Simulation summary

formula; symmetry; system; theory; maximum power factor divided by relaxation time at 300 K [×10¹⁰ W/(m K² s)]; maximum power factor divided by relaxation time at 600 K [×10¹⁰ W/(m K² s)]; maximum power factor divided by relaxation time at 900 K [×10¹⁰ W/(m K² s)]
rhombohedral AlGeTe; R-3m; electrons; HSE06 + SOC; 13; 37; 70
HgIn2Se4; I-4; electrons; HSE06 + SOC; 1.4; 3.9; 7.1
tetragonal Hg4TeSe2S; I-42m; electrons; HSE06 + SOC; 0.67; 2.0; 3.9
antifluorite Li2Te; Fm-3m; holes; HSE06 + SOC; 7.3; 21; 41